- Ag1 Bi1 S2 [R-3m]: r²SCAN Vzz(S) -0.33 ×10²¹ V/m², S quadrupolar asymmetry parameter ηQ 0.00, absolute value of eQV_zz/h at the sulfur nucleus 0.560 MHz, frequency of the uppermost S NQR line 0.280 MHz
- GeSbSeS glass (atomic ratio Ge:Sb:Se:S = 20:26:5:49): r²SCAN+rVV10 (remark: a learned potential made the glass) harmonic phonon specific heat at 100 K 0.229 J/g·K, harmonic phonon specific heat at 150 K 0.286 J/g·K, harmonic phonon specific heat at 200 K 0.318 J/g·K, harmonic phonon specific heat at 250 K 0.337 J/g·K, harmonic phonon specific heat at 300 K 0.348 J/g·K, harmonic phonon specific heat at 400 K 0.361 J/g·K
- chalcopyrite CdSnAs2 [I-42d], Li substituting for Cd (LiCd): HSE transition level ε(0/-) measured from the VBM 0.02 eV, transition level ε(0/-) measured down from the CBM 0.26 eV
- Be1 Cd3 Se3 Te1 [R3m]: BEEF-vdW heat of formation -0.5 eV/atom
- amorphous Hf74Y15Si11 oxide: r²SCAN+rVV10 (remark: a learned potential made the glass) average Born effective charge of Hf 4.86 e, average Born effective charge of O -2.38 e, average Born effective charge of Si 3.47 e, average Born effective charge of Y 3.95 e
- C9 La1 W8 [R3m], far configuration: BEEF-vdW average DOS within approximately ±0.4 eV of the Fermi level 0.371 states/eV per atom
- Hf7 O16 Zr1 [P1]: r²SCAN hole Fröhlich coupling constant 3.34, polaron binding energy Ep (holes) 267 meV, hole polaron effective mass 4.9 m_0, effective longitudinal optical phonon frequency 76 meV
- O2 Sr1 [C2/c], n-type carriers: r²SCAN with spin–orbit coupling S (900 K, doping 1e+18 cm⁻³) -714 uV/K, S (900 K, doping 1e+19 cm⁻³) -516 uV/K, S (900 K, doping 1e+20 cm⁻³) -319 uV/K, S (900 K, doping 1e+21 cm⁻³) -140 uV/K
- 6H-perovskite Ba3HoRu2O9: r²SCAN phonon cutoff frequency 797 cm^-1, centroid of the phonon DOS 294 cm^-1, ΘD from the first moment of the phonon DOS 564 K, largest gap in the phonon spectrum 56 cm^-1, ZPE 54.7 meV/atom, constant-volume specific heat capacity at 298 K 0.332 J/g·K
- Ag2 O5 Si2 [Pbcn], mobile holes (h⁺): r²SCAN with spin–orbit coupling S (600 K, doping 1e+18 cm⁻³) 780 uV/K, S (600 K, doping 1e+19 cm⁻³) 582 uV/K, S (600 K, doping 1e+20 cm⁻³) 384 uV/K, S (600 K, doping 1e+21 cm⁻³) 187 uV/K
- Mg1 Mn1 O3 [R-3], metal: Mg: r²SCAN+U reduction limit V_red (vs. Mg) 2.46 V, Q_red (first step, Mg uptake) 105 mAh/g, upper limit of the electrochemical stability window vs. Mg 3.17 V, Mg capacity of the first oxidation step 140 mAh/g
- Hf1 S6 Zr5 [P-62m]: TM V/N 19 Å3/atom
- Au1 Br3 I1 K5 [Cm]: GGA-PBEsol V/N 37 Å3/atom
- SrLaAuTe2Se [Cmcm], holes: r²SCAN with spin–orbit coupling (remark: The undoped crystal's own electrons and holes change the coefficient by 10 μV/K or more up to 10¹⁸ per cm³ at 900 K, and the second set's often at heavier doping and lower temperature too. Those values hang on the gap, and on giving electrons and holes the same relaxation time. r2SCAN usually makes a gap too narrow) max. power factor/τ (Seebeck magnitude ≥ 100 μV/K, T = 300 K) 4.9 ×10¹⁰ W/(m K² s)
- Mn1 O6 Sm2 Ti1 [P21/c]: r²SCAN+U shifted to the HSE06 gap (remark: 4f levels left out) absorption threshold for vertical transitions at α = 1 μm⁻¹ 3.21 eV, computed absorption onset relative to the band gap 0.10 eV, absorption threshold for vertical transitions at α = 10 μm⁻¹ 3.43 eV, optical absorption coefficient for vertical transitions at a wavelength of 589 nm 0.00 per μm, theoretical maximum power conversion efficiency of a 0.5 μm thick solar cell from direct absorption 2.7 %
- Mo1 Si6 Ti2 [C222]: GGA-PBEsol compression modulus 175 GPa